crystal  space group  case  method  remark  enthalpy of solution from the pure element [eV]
B1 ZrN  -  isolated S solute atom  DFT-r2SCAN  it replaces N; with a chemical potential of -3.43 eV for the replaced atom  -1.01
orthorhombic Hf$_{3}$AlN  #63  isolated Y solute atom  DFT-r2SCAN  it replaces Hf; with a chemical potential of -0.44 eV for the replaced atom  0.26
Ba4Si23  Pm-3n  dilute Ga solute  DFT-r2SCAN  it replaces Si; with a chemical potential of 0.0 eV for the replaced atom  -0.84
cubic Ti$_{3}$ZnN  #221  isolated Al solute atom  DFT-r2SCAN  it replaces Zn; with a chemical potential of -0.54 eV for the replaced atom  -0.89
eta-AuSn$_{4}$  #68  isolated Ag solute atom  DFT-r2SCAN  it replaces Sn; with a chemical potential of 0.0 eV for the replaced atom  0.07
YFe2Al10  Cmcm  dilute Co solute  DFT-r2SCAN  it replaces Fe; with a chemical potential of -1.04 eV for the replaced atom  -1.63
orthorhombic LaAsS  #62  isolated Si solute atom  DFT-r2SCAN  it replaces As; with a chemical potential of -0.42 eV for the replaced atom  0.97
gamma-TiAl  P4/mmm  dilute Au solute  DFT-r2SCAN  it replaces Al; with a chemical potential of -0.74 eV for the replaced atom  -1.01
Fe2Al3Si3  P21/c  dilute As solute  DFT-r2SCAN  it replaces Si; with a chemical potential of 0.0 eV for the replaced atom  0.29
cubic NaLuPd$_{6}$O$_{8}$  #200  isolated Ti solute atom  DFT-r2SCAN  it replaces Lu; with a chemical potential of -8.29 eV for the replaced atom  -5.54
monoclinic Ca$_{2}$RuO$_{4}$  #14  isolated Sr solute atom  DFT-r2SCAN  it replaces Ca; with a chemical potential of -4.67 eV for the replaced atom  -4.41
orthorhombic Co$_{2}$Ge  #62  isolated Cu solute atom  DFT-r2SCAN  it replaces Co; with a chemical potential of 0.0 eV for the replaced atom  0.18